Simulation summary

RhZn2 (space group Fddd) by r²SCAN => ΔE_hull 53 meV per atom, cohesive energy (E_coh) 3.17 eV per atom, electronic DOS g(EF) 0.39 per eV per atom, γ_bare 2.76 mJ/(mol K²), density ρ 9.54 g/cm^3
Ca3ZnGe2 (space group Pnma) by r²SCAN => ΔE_hull 35 meV per atom, cohesive energy (E_coh) 3.22 eV per atom, electronic DOS g(EF) 0.27 per eV per atom, γ_bare 3.84 mJ/(mol K²), density ρ 3.61 g/cm^3
La2Pt3Zn4In (space group P-4m2) by r²SCAN => ΔE_hull 64 meV per atom, cohesive energy (E_coh) 4.10 eV per atom, electronic DOS g(EF) 0.55 per eV per atom, γ_bare 13.1 mJ/(mol K²), density ρ 10.32 g/cm^3, formation enthalpy with spin-orbit coupling -0.768 eV per atom
Hf2Mo2C3 (space group C2/m) by PBEsol+DMFT => Sommerfeld parameter γ 7.406 mJ/(mol K²)
NbIr2Cu (space group I4/mmm) by r²SCAN => ΔE_hull 61 meV per atom, cohesive energy (E_coh) 6.57 eV per atom, electronic DOS g(EF) 0.52 per eV per atom, γ_bare 4.92 mJ/(mol K²), density ρ 15.53 g/cm^3, formation enthalpy with spin-orbit coupling -0.425 eV per atom
V5Se4 (space group I4/m) by PBEsol+DMFT => Sommerfeld parameter γ 24.678 mJ/(mol K²)
BaSr4Zn5 (space group P4/mmm) by r²SCAN => ΔE_hull 40 meV per atom, cohesive energy (E_coh) 1.82 eV per atom, electronic DOS g(EF) 0.64 per eV per atom, γ_bare 15.0 mJ/(mol K²), density ρ 4.48 g/cm^3
Tb5Si3B (space group P6_3/mcm) by r²SCAN => ΔE_hull 166 meV per atom, electronic DOS g(EF) 0.76 per eV per atom, γ_bare 16.02 mJ/(mol K²), density ρ 7.25 g/cm^3
VW (space group Imma) by r²SCAN => ΔE_hull 0.0 meV per atom, cohesive energy (E_coh) 6.40 eV per atom, electronic DOS g(EF) 0.83 per eV per atom, γ_bare 3.94 mJ/(mol K²), density ρ 13.44 g/cm^3, formation enthalpy with spin-orbit coupling -0.072 eV per atom
AlC3N5 (space group Pnma) by PET-MAD, harmonic, at constant volume, on a structure that the potential relaxed and DFT didn't => MLIP harmonic CV(298 K) 103.5 J/(mol K)
RuB (space group P-6m2) by GGA-PBEsol => entropy at 298.15 K 31.18 J/(mol K)
SrMgH4 (space group Cmc2_1) by r²SCAN => vibrational entropy at 50 K 8.4 J/(mol K), vibrational entropy at 100 K 25.2 J/(mol K), vibrational entropy at 200 K 55.2 J/(mol K), vibrational entropy at 298 K 81.0 J/(mol K), vibrational entropy at 600 K 148.2 J/(mol K), vibrational entropy at 1000 K 213.0 J/(mol K)